First-principles data

I₆Te (P2₁/m) / r²SCAN+rVV10 / net spin moment: 0.00 μ_B/atom
As4O4F12 (P-1) / r²SCAN+D4 / net spin moment: 0.00 μ_B/atom
Zr5VSb3 (P63/mcm) / r2SCAN meta-GGA / net spin moment: 0.00 μ_B/atom
RhF7 (Fmm2) / r2SCAN meta-GGA / net spin moment: 0.00 μ_B/atom
Br₃Y (P6₃/mmc) / r²SCAN+rVV10 / net spin moment: 0.00 μ_B/atom
RhSn (Pm3̄m) / r2SCAN meta-GGA / net spin moment: 0.00 μ_B/atom
Ac3Pt4Ge4 (C2/m) / r2SCAN meta-GGA / net spin moment: 0.00 μ_B/atom
LiPbF3 (R3c) / r2SCAN meta-GGA / net spin moment: 0.00 μ_B/atom